a-Si-Mg-Ti-Sc-O-N (cation ratio Si:Mg:Ti:Sc = 72:14:8:6, N/(N+O) = 0.23)
functional: HSE06
remark: a learned potential made the glass
calculated Eg including tail states: 3.139 eV

a-SiLaYOx (Si:La:Y = 47:27:26)
functional: r²SCAN
remark: a learned potential made the glass
calculated Eg including tail states: 4.615 eV

a-SiScYOx (Si:Sc:Y = 64:27:9)
functional: HSE06
remark: a learned potential made the glass
calculated Eg including tail states: 5.866 eV

a-Si-Ta-Y-O-N (cation ratio Si:Ta:Y = 60:26:14, N/(N+O) = 0.12)
functional: HSE06
remark: a learned potential made the glass
calculated Eg including tail states: 4.225 eV

a-MgSiOx (Mg:Si = 51:49)
functional: HSE06
remark: a learned potential made the glass
calculated Eg including tail states: 5.303 eV